Calculated properties

Compound & Space group & Method & Result & experiment \\
\hline
tetragonal H4SnTh2 & I4/mcm, tetragonal & DFT (r2SCAN) & D_calc 9.79 g/cc; energy above the convex hull of competing phases -17 meV per atom; cohesive energy 4.10 eV/atom; DOS at the Fermi level 0.41 per eV per atom & - \\
NaMgCoH6 & F-43m & DFT (PBE) & D_calc 2.57 g/cc; cohesive energy 2.59 eV/atom & - \\
cubic TeTi3 & Pm-3n, cubic & DFT (PBE) & D_calc 6.41 g/cc; energy above the convex hull of competing phases 55 meV per atom; cohesive energy 4.90 eV/atom; DOS at the Fermi level 1.55 per eV per atom & - \\
KCu2S2 & Imm2 & DFT (r2SCAN) & D_calc 3.07 g/cc; energy above the convex hull of competing phases 73 meV per atom; cohesive energy 3.54 eV/atom; DOS at the Fermi level 0.29 per eV per atom & - \\
Ba3GaS4Cl & Pnma & r²SCAN+rVV10 & D_calc 4.34 g/cc; energy above the convex hull of competing phases -32 meV per atom; cohesive energy 4.79 eV/atom & - \\
rhombohedral Ba3CaPt & R3m, rhombohedral & DFT (r2SCAN) & D_calc 4.30 g/cc; energy above the convex hull of competing phases 92 meV per atom; cohesive energy 3.17 eV/atom; DOS at the Fermi level 0.57 per eV per atom & - \\
triclinic C12A7 (Ca12Al14O33) & P1, triclinic & DFT (r2SCAN) & D_calc 2.68 g/cc; energy above the convex hull of competing phases 15 meV per atom; cohesive energy 6.16 eV/atom & Ca12Al14O33 (mayenite, I-43d): density 2.68 g/cm³ (calculated from X-ray cell) \\
trigonal As3NaPa2 & P-3m1, trigonal & DFT (PBE) & D_calc 7.66 g/cc; cohesive energy 4.84 eV/atom; DOS at the Fermi level 1.04 per eV per atom & - \\
Li3Ca4Zn5 & P-6m2 & DFT (PBE) & D_calc 3.19 g/cc; energy above the convex hull of competing phases 16 meV per atom; cohesive energy 1.69 eV/atom; DOS at the Fermi level 0.63 per eV per atom & - \\
trigonal GaZn2 & P-3m1, trigonal & DFT (r2SCAN) & D_calc 7.15 g/cc; energy above the convex hull of competing phases 65 meV per atom; cohesive energy 1.86 eV/atom; DOS at the Fermi level 0.25 per eV per atom & - \\
rhombohedral NSc2 & R-3m, rhombohedral & DFT (r2SCAN) & D_calc 3.61 g/cc; cohesive energy 5.69 eV/atom; DOS at the Fermi level 0.748 per eV per atom & - \\
FeB-type hafnium monosilicide & - & DFT (PBE) & D_calc 9.99 g/cc; energy above the convex hull of competing phases -73 meV per atom; cohesive energy 6.30 eV/atom; DOS at the Fermi level 0.21 per eV per atom & density 10.28 g/cm³ (X-ray) \\
orthorhombic BeClH & Cmc2_1, orthorhombic & r²SCAN+rVV10 & D_calc 1.77 g/cc; energy above the convex hull of competing phases 0 meV per atom; cohesive energy 3.40 eV/atom & - \\
ScAlSe3 & R3c & DFT (r2SCAN) & D_calc 4.56 g/cc; cohesive energy 4.42 eV/atom & - \\
tetragonal Te4Ti5 & I4/m, tetragonal & r²SCAN+rVV10 & D_calc 6.34 g/cc; cohesive energy 4.64 eV/atom; DOS at the Fermi level 0.495 per eV per atom & - \\
RbAuSe3 & C2/c & r²SCAN+rVV10 & D_calc 5.82 g/cc; cohesive energy 3.04 eV/atom & - \\
CaPtGe & Pnma & DFT (r2SCAN) & D_calc 8.69 g/cc; energy above the convex hull of competing phases -38 meV per atom; cohesive energy 4.86 eV/atom; DOS at the Fermi level 0.41 per eV per atom & - \\
orthorhombic F6KMoV & Pmmm, orthorhombic & r²SCAN+U+rVV10 & D_calc 3.57 g/cc; energy above the convex hull of competing phases 51 meV per atom & - \\
cubic PtRu7 & Im-3m, cubic & DFT (PBEsol) & D_calc 13.39 g/cc; average nearest-neighbor distance 2.629 angstrom; unit-cell parameter a 6.072 angstrom; mean Pt-site bond distance (CN = 8) 2.629 angstrom & - \\
tetragonal Co2Fe4IrPd & P4/mmm, tetragonal & DFT (r2SCAN) & D_calc 10.45 g/cc; cohesive energy 5.03 eV/atom; DOS at the Fermi level 0.867 per eV per atom & - \\
tetragonal lithium manganese(III) oxide & I4_1/amd, tetragonal & r²SCAN+U & D_calc 4.22 g/cc & LiMnO2 (orthorhombic, Pmmn): density 4.2 g/cm³ \\
rhombohedral ordered RaW0.5Mo0.5O3 & R-3m, rhombohedral & r²SCAN+U & D_calc 9.64 g/cc; energy above the convex hull of competing phases 19 meV per atom & - \\
CeCoSi & P-62m & DFT (r2SCAN) & D_calc 7.61 g/cc; energy above the convex hull of competing phases 102 meV per atom; cohesive energy 5.00 eV/atom; DOS at the Fermi level 0.43 per eV per atom & - \\
tetragonal Cl2F4HfTl2 & I4/mmm, tetragonal & r²SCAN+rVV10 & D_calc 6.54 g/cc; energy above the convex hull of competing phases 132 meV per atom; cohesive energy 4.65 eV/atom & - \\